Computed values

Task: estimate the r²SCAN result for the Y-Rh-Ir-Zn compound Y2RhIrZn (Imm2).
Answer: states at Fermi level with spin-orbit coupling 0.48 per eV per atom and cohesive energy with spin-orbit coupling 5.08 eV/atom

Task: estimate the r²SCAN result for AlCr2Se4 (aluminum chromium selenide) (Fd-3m).
Answer: mean Bader basin volume (Al) 7.2 Å³, mean Bader basin volume (Cr) 11.2 Å³ and mean Bader basin volume (Se) 30.0 Å³